Calculated properties

With PBEsol, we obtain for Sn3Ge2 [Imm2] (at 0.5 GPa) (remark: without LO-TO splitting) a top optical phonon of 228 cm-1.

With MACE-MPA-0 (machine-learned potential), we obtain for Ni2Rh4Ti2B [#139] (remark: without LO-TO splitting) a top optical phonon of 650 cm-1.

Calculations on Sc2Ni2O7 [#227] with r2SCAN+U (remark: without LO-TO splitting) yield a top optical phonon of 733 cm-1.

With r2SCAN+U, we obtain for VTi2O4 [#43] (remark: without LO-TO splitting) a top optical phonon of 620 cm-1.

With PBEsol, we obtain for YCuOSe [P4/nmm] (remark: without LO-TO splitting) a top optical phonon of 525 cm-1.

Calculations on GaAlHf6N2 [#38] with SevenNet-0 (machine-learned potential) (remark: without LO-TO splitting) yield a top optical phonon of 493 cm-1.

With PBEsol, we obtain for Ta3TiSi2 [#42] (biaxially strained by +0.5% in the (001) plane) (remark: without LO-TO splitting) a top optical phonon of 436 cm-1.

Calculations on SnCr4AgSe8 [#216] with r²SCAN (remark: without LO-TO splitting) yield a top optical phonon of 275 cm-1.

With r²SCAN, we obtain for Be3ZnRbF9 [#188] (remark: without LO-TO splitting) a top optical phonon of 993 cm-1.

With r²SCAN, we obtain for SrSeO4 [#88] (biaxially strained by -1.5% in the (001) plane) (remark: without LO-TO splitting) a top optical phonon of 886 cm-1.

With rVV10, we obtain for 3R-Lu2CCl2 (at 3 GPa) (remark: without LO-TO splitting) a top optical phonon of 545 cm-1.

With r²SCAN, we obtain for Bi2NdO4Cl [#123] (remark: without LO-TO splitting) a top optical phonon of 530 cm-1.

With PBEsol, we obtain for Zn2Pb3Te5 [#119] (remark: without LO-TO splitting) a top optical phonon of 169 cm-1.

With LDA, we obtain for PbZn3Se3Te [Pmm2] (remark: without LO-TO splitting) a top optical phonon of 221 cm-1.

With PBEsol, we obtain for AuAgCo4Y6 [#139] (remark: without LO-TO splitting) a top optical phonon of 197 cm-1.

With PBEsol, we obtain for AlMn3 [#225] (remark: not the ground state; without LO-TO splitting) a top optical phonon of 403 cm-1.

With r2SCANh, we obtain for TiNaOF3 [#40] (remark: without LO-TO splitting) a top optical phonon of 713 cm-1.

With PBEsol, we obtain for AlGa3As4 [#115] (remark: without LO-TO splitting) a top optical phonon of 376 cm-1.

With PBEsol, we obtain for Hg4SrGe3 [#123] (remark: without LO-TO splitting) a top optical phonon of 223 cm-1.

Calculations on Y3Lu5O12 [#24] with r²SCAN (remark: without LO-TO splitting) yield a top optical phonon of 605 cm-1.

Calculations on C10H6O6 [C2/c] with PET-OMAD-S+D3(BJ) (machine-learned potential) (remark: without LO-TO splitting) yield a top optical phonon of 3198 cm-1.

With SevenNet-l3i5 (machine-learned potential), we obtain for Ag3Pd2 [#166] (remark: without LO-TO splitting) a top optical phonon of 175 cm-1.

With SevenNet-l3i5 (machine-learned potential), we obtain for SnPb2Si3C6 [#1] (remark: without LO-TO splitting) a top optical phonon of 1083 cm-1.

Calculations on C14H10MnN6Ni [#12] with r2SCAN+rVV10 (remark: has imaginary modes; without LO-TO splitting) yield a top optical phonon of 3195 cm-1.

With r2SCAN+rVV10, we obtain for Mg4Se3S [#31] (remark: without LO-TO splitting) a top optical phonon of 342 cm-1.

With r²SCAN, we obtain for Ca3GaP3 [Cmce] (remark: without LO-TO splitting) a top optical phonon of 353 cm-1.

With PET-OMAD-S (machine-learned potential), we obtain for Si2CSn [#42] (biaxially strained by -3% in the (010) plane) (remark: without LO-TO splitting) a top optical phonon of 707 cm-1.

Calculations on ZnBeS2 [#33] with PBEsol (remark: without LO-TO splitting) yield a top optical phonon of 576 cm-1.

With r2SCAN0, we obtain for Zn2AgF5 [#63] (remark: without LO-TO splitting) a top optical phonon of 482 cm-1.

Calculations on MgCdPt2In2 [P-4m2] with HSE06 (remark: without LO-TO splitting) yield a top optical phonon of 240 cm-1.

With r2SCAN+rVV10, we obtain for MgSr2AsP [#36] (remark: without LO-TO splitting) a top optical phonon of 321 cm-1.

Calculations on IrLaCa [#156] with PET-MAD-S 1.6 (machine-learned potential) (remark: without LO-TO splitting) yield a top optical phonon of 182 cm-1.